LiEu2Al in P4/mmm was studied in r2SCAN+rVV10, where its density equals 4.82 g/cm³, its energy above competing phases equals 37 meV/atom, its cohesive energy equals 2.69 eV/atom and its states at Fermi level equals 0.70 per eV per atom. Within r2SCAN+rVV10, BNH in C2/m is found to have a density of 1.67 g/cm³ and a cohesive energy of 5.32 eV/atom. Within r2SCAN, PdAu7 in Fm-3m is found to have a density of 17.95 g/cm³, a mean distance to the nearest neighbour of 2.896 Å, a lattice constant a of 8.191 Å and a mean distance from the Au site to its 12 nearest neighbours of 2.896 Å. Within r2SCAN+rVV10, Sb9Sn6Se85 glass (remark: a learned potential made the glass) is found to have a density of 4.570 g/cm³, a Young's modulus of 14.638 GPa, a mean bond length of 2.481 Å and a formation energy of -0.024 eV/atom. Al2AsS4 in P4/nnc was studied in r2SCAN, where its density equals 2.72 g/cm³. Within r2SCAN, amorphous Fe69Nb18B13 (remark: a learned potential made the glass) is found to have a density of 7.75 g/cm³. Within r2SCAN+rVV10, 32.4Al2O3-56.1GeO2-11.5B2O3 glass (mol%) (remark: a learned potential made the glass) is found to have a density of 3.544 g/cm³, a Young's modulus of 89.545 GPa, a mean coordination of the cations of 4.221, a mean bond length of 1.743 Å and a formation energy of -2.438 eV/atom. Within r2SCAN, Nb2WAlC2 in P63mc is found to have a density of 8.940 g/cm³, a mean distance to the nearest neighbour of 2.269 Å, a lattice constant a of 3.080 Å, a lattice constant c of 19.02 Å and a mean distance from the W site to its 3 nearest neighbours of 2.119 Å. Within PBEsol, RuRhNi2Cu8 in I4/mmm is found to have a density of 9.917 g/cm³, a mean distance to the nearest neighbour of 2.495 Å, a lattice constant a of 3.604 Å, a lattice constant c of 21.39 Å, a mean distance from Rh to its 12 nearest neighbours of 2.600 Å and a mean distance from Ru to its 12 nearest neighbours of 2.600 Å. Within r2SCAN, TiRh2NiB in P4/mmm is found to have a density of 8.551 g/cm³, a mean distance to the nearest neighbour of 2.132 Å, a lattice constant a of 4.053 Å, a lattice constant c of 3.821 Å and a mean distance from the Ti site to its 12 nearest neighbours of 2.812 Å. Within r2SCAN, trilithium niobate in C2/m is found to have a density of 3.44 g/cm³, an energy above competing phases of 14 meV/atom and a cohesive energy of 5.43 eV/atom. Within r2SCAN, Ca3TiO5 in P-1 is found to have a density of 3.52 g/cm³, an energy above competing phases of 86 meV/atom and a cohesive energy of 6.06 eV/atom. Within r2SCAN+rVV10, 60.1SiO2-19Na2O-17.2GeO2-3.7Al2O3 glass (mol%) (remark: a learned potential made the glass) is found to have a density of 2.700 g/cm³, a Young's modulus of 60.770 GPa, a mean coordination of the cations of 4.402, a mean bond length of 1.942 Å and a formation energy of -2.639 eV/atom. Mn2Sc2S5 in Cm was studied in r2SCAN+rVV10, where its density equals 3.17 g/cm³, its energy above competing phases equals 19 meV/atom and its cohesive energy equals 5.13 eV/atom. Within r2SCAN+D3(BJ), GaBNAs in Amm2 is found to have a density of 4.315 g/cm³, a mean distance to the nearest neighbour of 1.674 Å, a lattice constant a of 3.315 Å, a lattice constant b of 3.956 Å, a lattice constant c of 9.948 Å and a mean distance from the Ga site to its 2 nearest neighbours of 1.924 Å. Within r2SCAN, V3Mn2Co in P-3m1 is found to have a density of 7.45 g/cm³, an energy above competing phases of 67 meV/atom, a cohesive energy of 4.34 eV/atom and a states at Fermi level of 0.44 per eV per atom. Within r2SCAN, Si3CO4 in Cmcm is found to have a density of 2.77 g/cm³, an energy above competing phases of 66 meV/atom and a cohesive energy of 6.40 eV/atom. amorphous Si69Ge31 oxide was studied in r2SCAN+rVV10 (remark: a learned potential made the glass), where its density equals 2.696 g/cm³, its Young's modulus equals 58.840 GPa, its mean coordination of the cations equals 4.010, its mean bond length equals 1.660 Å and its formation energy equals -2.579 eV/atom. glassy Co85P15 was studied in r2SCAN (remark: a learned potential made the glass), where its density equals 8.343 g/cm³, its mean coordination equals 12.23, its mean bond length equals 2.486 Å and its formation energy equals -0.044 eV/atom. Within r2SCAN, Mn2Pd3S6 in R-3m is found to have a density of 4.40 g/cm³, an energy above competing phases of 50 meV/atom, a cohesive energy of 3.94 eV/atom and a states at Fermi level of 0.17 per eV per atom. BiSbTe5 in Cm was studied in rVV10, where its density equals 6.163 g/cm³, its mean distance to the nearest neighbour equals 3.018 Å, its lattice constant a equals 15.03 Å, its lattice constant b equals 4.321 Å, its lattice constant c equals 9.063 Å and its β of the conventional cell equals 117.5 °. Within r2SCAN, Sr2(O2)F2 in C2/m is found to have a density of 4.38 g/cm³, an energy above competing phases of 17 meV/atom and a cohesive energy of 4.97 eV/atom. Within r2SCAN+U, Mn2FeTaO6 in R3 is found to have a density of 6.59 g/cm³ and an energy above competing phases of 29 meV/atom. 86ZrO2-10.4HfO2-3.6Al2O3 glass (mol%) was studied in r2SCAN+rVV10 (remark: a learned potential made the glass), where its density equals 5.70 g/cm³.